Computed values

Q: What does r²SCAN give for RbGd2CuS4 (No. 63)?
A: The isochoric heat capacity (50 K) is 64.8 J/(mol K), the isochoric heat capacity (100 K) is 126.4 J/(mol K), the isochoric heat capacity (200 K) is 173.6 J/(mol K), the isochoric heat capacity (298 K) is 187.2 J/(mol K), the isochoric heat capacity (600 K) is 196.0 J/(mol K) and the isochoric heat capacity (1000 K) is 198.4 J/(mol K).

Task: estimate the r²SCAN result for Mo2IrPd (No. 25).
Answer: energy above hull 41 meV/atom, cohesive energy 5.78 eV/atom, states at Fermi level 0.63 per eV per atom, unenhanced Sommerfeld coefficient 5.96 mJ/(mol K²), density 13.74 g/cm³ and formation energy with spin-orbit coupling -0.159 eV/atom

Task: estimate the r2SCAN+rVV10 result for BaAu2SnS4 (No. 23).
Answer: vibrational entropy (50 K) 65.6 J/(mol K), vibrational entropy (100 K) 138.4 J/(mol K), vibrational entropy (200 K) 242.4 J/(mol K), vibrational entropy (298 K) 313.6 J/(mol K), vibrational entropy (600 K) 448.0 J/(mol K) and vibrational entropy (1000 K) 548.0 J/(mol K)

Task: estimate the PBEsol+DMFT result for SrLaNb2O6 (I-42m).
Answer: electronic heat capacity coefficient γ 14.24 mJ/(mol K²)

Q: What does PBEsol+DMFT give for Ir5Co7 (No. 156) (remark: not the ground state)?
A: The electronic heat capacity coefficient γ is 138.7 mJ/(mol K²).

Task: estimate the r²SCAN result for MnPt9Sn2 (No. 123).
Answer: energy above hull 8 meV/atom, cohesive energy 5.50 eV/atom, states at Fermi level 0.61 per eV per atom, unenhanced Sommerfeld coefficient 17.3 mJ/(mol K²), density 17.86 g/cm³ and formation energy with spin-orbit coupling -0.392 eV/atom

Q: What does r²SCAN give for a-Fe77Mo10B13 (at.%) (remark: a learned potential made the glass)?
A: The vibrational entropy at 300 K is 3.27 k_B per atom and the zero-point energy is 43.5 meV/atom.

Task: estimate the r²SCAN result for Ca2PtCu3Ge4 (P-4m2).
Answer: energy above hull 46 meV/atom, cohesive energy 4.18 eV/atom, states at Fermi level 0.41 per eV per atom, unenhanced Sommerfeld coefficient 9.6 mJ/(mol K²), density 7.11 g/cm³ and formation energy with spin-orbit coupling -0.472 eV/atom

Q: What does r²SCAN give for barium rhenium hydride (BaReH9) (No. 194)?
A: The vibrational entropy (50 K) is 23 J/(mol K), the vibrational entropy (100 K) is 53 J/(mol K), the vibrational entropy (200 K) is 100 J/(mol K), the vibrational entropy (298 K) is 139 J/(mol K), the vibrational entropy (600 K) is 239 J/(mol K) and the vibrational entropy (1000 K) is 341 J/(mol K).

Q: What does r2SCAN, harmonic, at constant volume give for ZrTiO4 (P2/c)?
A: The harmonic heat capacity at 298 K by r2SCAN is 112.8 J/(mol K).
Experimentally, ZrTiO4 (Pbcn) has a heat capacity of 114 J/(mol K) (298 K).

Q: What does PBEsol+DMFT give for the (100) surface of BaFeCoP2 (I-4m2) (7.4 Å film)?
A: The electronic heat capacity coefficient γ is 19.995 mJ/(mol K²).

Q: What does r²SCAN give for Pt6GaAl (No. 123)?
A: The energy above hull is 15 meV/atom, the cohesive energy is 5.66 eV/atom, the states at Fermi level is 0.68 per eV per atom, the unenhanced Sommerfeld coefficient is 12.80 mJ/(mol K²), the density is 17.75 g/cm³ and the formation energy with spin-orbit coupling is -0.568 eV/atom.

Q: What does r²SCAN give for La2In3Ga (No. 25)?
A: The energy above hull is 39 meV/atom, the cohesive energy is 3.65 eV/atom, the states at Fermi level is 0.47 per eV per atom, the unenhanced Sommerfeld coefficient is 6.66 mJ/(mol K²) and the density is 6.77 g/cm³.

Q: What does r²SCAN give for kesterite CZGS (Cu2ZnGeS4)?
A: The volume at 300 K is 18.75 Å³/atom, the density at 300 K is 4.35 g/cm³, the static bulk modulus is 83 GPa, the bulk modulus at 0 K is 81 GPa, the bulk modulus at 300 K is 79 GPa and the heat capacity at constant pressure at 300 K is 182.4 J/(mol K).
Experimentally, Cu2ZnGeS4 (orthorhombic wurtz-stannite, Pmn21) has a density of 4.35 g/cm³ (calculated from X-ray cell).

Q: What does PBEsol+DMFT give for LaTiP2 (R-3m)?
A: The electronic heat capacity coefficient γ is 5.688 mJ/(mol K²).

Task: estimate the r²SCAN result for ScPtAlSi (No. 36).
Answer: energy above hull 89 meV/atom, cohesive energy 5.47 eV/atom, states at Fermi level 0.25 per eV per atom, unenhanced Sommerfeld coefficient 2.32 mJ/(mol K²), density 7.53 g/cm³ and formation energy with spin-orbit coupling -0.975 eV/atom